DFT results

Li2Mg3H8 [Cmce, No. 64] | r2SCAN shifted to the HSE06 gap | long-wavelength limit of the optical refractive index n_∞ 1.77 | ion-clamped dielectric constant 3.12 | n(589 nm) 1.81 | optical birefringence (λ → ∞) 0.014 | birefringence value (Δn) at λ = 589 nm 0.016 | V_d 24
laffittite (AgHgAsS3), (010) surface, terminated by S over Hg, from the bulk band edges | r²SCAN | CBM depth below vacuum 4.6 eV
MgIr3 [Imm2, No. 44], -2.25% biaxial strain in the (001) plane, other dimensions held | r²SCAN | lowest zone-centre optic mode frequency (negative when imaginary) 125.8 cm^-1
HfTiSSe3 [C2/m, No. 12], freestanding sheet, 1 layer | HSE06+D3 | cleavage energy 0.3 J m-2
cubic perovskite SrFeO3 [Pm-3m], +1% biaxial strain in the (111) plane | PBEsol+DMFT | maximum long-time d-shell magnetic moment in the paramagnetic phase 3.729 Bohr magnetons | largest instantaneous d-shell magnetic moment 3.893 Bohr magnetons
SnS2 [R-3m, No. 166], Sn self-interstitial (Sn_{i}) | r2SCAN+rVV10 with HSE06 band edges (remark: further charges may be stable) | trap level E_t − E_v (2+/4+) 1.60 eV | trap depth E_c − E_t (2+/4+) 0.66 eV
CaCu2GaS4 [I-42m, No. 121] | r²SCAN | occupied S 3p band center relative to the Fermi level -3.49 eV
K2CdBr2F2 [I4/mmm, No. 139] | r2SCAN+rVV10 | occupation n_2p per F atom 5.8 | band center ε_2p − E_VBM of occupied F states -2.71 eV
NaLiWF6 [C2/c, No. 15] | r2SCAN+U | m*_DOS (electrons) 17 m_e | electron effective density of states (Nc) at room temperature 1.7e+21 cm^-3 | energy separation to the next conduction band of the same spin 0.00 eV | absolute energy difference between the majority- and minority-spin conduction band edges 1.01 eV | effective mass (holes) 20 m_e | m_h* (DOS) 11 m_e
AgHg2GaTe4 [I-42m, No. 121] | r2SCAN+rVV10 | K_0 46 GPa
Sc2VCo3 [P63/mmc, No. 194] | r²SCAN | ħω_p 2.60 eV | √⟨v_F²⟩ 2.07 ×10⁵ m/s | ρ_0λ product 16.2 ×10⁻¹⁶ Ω m² | min. plasma freq. 2.35 eV | maximum plasma energy ħω_p 2.72 eV | ρ × λ (best axis) 15.1 ×10⁻¹⁶ Ω m²
CuGa2O(SeO3)3 [Pmna, No. 53] | r²SCAN (remark: has imaginary modes; without LO-TO splitting) | highest phonon wavenumber at q = 0 (without LO–TO splitting) 882 cm^-1